First-principles data

Ge3As4O12 (R3); DFT (PBE); density 2.40 g/cm³; energy above competing phases 12 meV/atom; cohesive energy 4.56 eV/atom